{"compound": "β-ZrSi", "space_group": "Cmcm", "method": "HISS", "unit-cell volume [Å³]": 138.6, "number of formula units Z": 4, "volume per atom [Å³]": 17.33}
{"compound": "K₂MnGeF₆", "space_group": "R3̄", "method": "HSE", "unit-cell volume (hexagonal axes) [Å³]": 476.1, "number of formula units Z": 3}